the RPA on formation and cohesion (on r²SCAN's orbitals) predicts that Al8IrRh7 (R3m, No. 160) has an atomisation energy per atom within the random phase approximation (RPA) of 5.37 eV per atom and an E_f (RPA) of -0.83 eV per atom.